crystal & space group & case & functional & ω_p (r2SCAN + SOC correction, if any) [eV] \\
\hline
rock-salt HfC & - & spin-orbit: if heavy & the bands' velocities (r2SCAN, with PBEsol's spin-orbit correction) & 3.38 \\
Ca3TlN & Pm-3m & - & the bands' velocities (r2SCAN, with PBEsol's spin-orbit correction) & 3.01 \\